Calculated properties

* rhombohedral ordered BaTe0.5Se0.5 [R-3m, no. 166]: r2SCAN+rVV10 electron effective mass 0.40 m_0
* LuCuO2 [R-3m]: r2SCAN electron effective mass 0.67 m_0
* monoclinic C14H8S2 [P21/c, no. 14], external pressure of 8 GPa: HSE06+D3 electron effective mass 1.10 m_0
* orthorhombic NaCu3ZrSe2S2 [Cmm2, no. 35]: vdW-DF-cx electron effective mass 0.31 m_0
* Rb2SBr4 [I4/mmm], +4.5% shear strain between [100] and [001]: LDA electron effective mass 0.70 m_0
* MgNiCl4 [Imma]: r2SCAN+U electron effective mass 4.90 m_0
* monoclinic ordered NaAgBr1.5I0.5 [C2, no. 5]: r2SCAN electron effective mass 0.34 m_0
* trigonal ZrSnPtS6 [P3m1, no. 156]: LDA electron effective mass 0.54 m_0